Calculated properties

Calculations on C13H14N2O2S (space group P2_1) with r²SCAN+rVV10 yield an average Bader volume per C atom of 10.7 Å^3, an average Bader volume per H atom of 6.3 Å^3, an average Bader volume per O atom of 19.2 Å^3, an average Bader volume per N atom of 13.1 Å^3 and an average Bader volume per S atom of 6.9 Å^3.